CoGa (space group R-3m) | DFT-PBEsol | linear CTE α_avg (300 K): 11.78 ×10⁻⁶ K⁻¹ | macroscopic Grüneisen parameter at 300 K: 2.098 | heat capacity at constant pressure (300 K): 48.06 J/(mol K) | S(298.15 K): 58.76 J/(mol K)
Au₂Hf (space group I4/mmm, #139) | DFT-PBEsol | frequency of the lowest Γ-point optical mode (negative values denote imaginary frequencies): 98.90 1/cm | linear CTE α_avg (300 K): 10.03 ×10⁻⁶ K⁻¹ | linear thermal expansion coefficient perpendicular to the c axis at 300 K: 9.876 ×10⁻⁶ K⁻¹ | linear thermal expansion coefficient parallel to the c axis at 300 K: 10.35 ×10⁻⁶ K⁻¹ | macroscopic Grüneisen parameter at 300 K: 2.327 | heat capacity at constant pressure (300 K): 75.63 J/(mol K)